Simulation summary

Crystal	Space group	Case	Method	Remark	Result
Cs2HfF6	P-3m1	electron carriers	r2SCAN+SOC	-	highest power factor over relaxation time (with a coefficient of at least 100 microvolt per K, 300 K) 3.1 ×10¹⁰ W/(m K² s)
FeGa3	P4_2/mnm	valence-band holes	r2SCAN+SOC	The undoped crystal's own electrons and holes change the coefficient by 10 μV/K or more up to 10¹⁹ per cm³ at 600 K and up to 10²⁰ at 900 K, and the second set's often at heavier doping and lower temperature too. Those values, of which some even have their sign reversed, hang on the gap, and on giving electrons and holes the same relaxation time. HSE06 gives these bands a gap of 0.94 eV	highest power factor over relaxation time (300 K) 13 ×10¹⁰ W/(m K² s); highest power factor over relaxation time (600 K) 22 ×10¹⁰ W/(m K² s); highest power factor over relaxation time (900 K) 24 ×10¹⁰ W/(m K² s)
Mg3ZnO4	Cmmm	electron carriers	r2SCAN+SOC	-	highest power factor over relaxation time (300 K) 2.4 ×10¹⁰ W/(m K² s); highest power factor over relaxation time (600 K) 6.6 ×10¹⁰ W/(m K² s); highest power factor over relaxation time (900 K) 12 ×10¹⁰ W/(m K² s)
MgBeTe2	P-4m2	holes	r2SCAN+SOC	-	highest power factor over relaxation time (with a coefficient of at least 100 microvolt per K, 300 K) 5.0 ×10¹⁰ W/(m K² s); highest power factor over relaxation time (with a coefficient of at least 100 microvolt per K, 600 K) 23 ×10¹⁰ W/(m K² s)
BaSb3	C2/m	holes	HSE06+SOC	-	highest power factor over relaxation time (300 K) 0.35 ×10¹⁰ W/(m K² s); highest power factor over relaxation time (600 K) 1.1 ×10¹⁰ W/(m K² s); highest power factor over relaxation time (900 K) 2.1 ×10¹⁰ W/(m K² s)
CsHgBr3	P3_121	valence-band holes	HSE06+SOC	-	highest power factor over relaxation time (300 K) 7.8 ×10¹⁰ W/(m K² s); highest power factor over relaxation time (600 K) 9.0 ×10¹⁰ W/(m K² s); highest power factor over relaxation time (900 K) 8.7 ×10¹⁰ W/(m K² s)
CdGa4As4Se	R3m	electron carriers	HSE06+SOC	-	highest power factor over relaxation time (with a coefficient of at least 100 microvolt per K, 300 K) 0.98 ×10¹⁰ W/(m K² s); highest power factor over relaxation time (with a coefficient of at least 100 microvolt per K, 600 K) 2.7 ×10¹⁰ W/(m K² s)
CuAlTe2	Pm	valence-band holes	r2SCAN+SOC	The undoped crystal's own electrons and holes change the coefficient by 10 μV/K or more up to 10¹⁸ per cm³ at 900 K, and the second set's often at heavier doping and lower temperature too. Those values hang on the gap, and on giving electrons and holes the same relaxation time. r2SCAN usually makes a gap too narrow. HSE06 gives these bands a gap of 1.30 eV	highest power factor over relaxation time (with a coefficient of at least 100 microvolt per K, 300 K) 4.1 ×10¹⁰ W/(m K² s); highest power factor over relaxation time (with a coefficient of at least 100 microvolt per K, 600 K) 24 ×10¹⁰ W/(m K² s)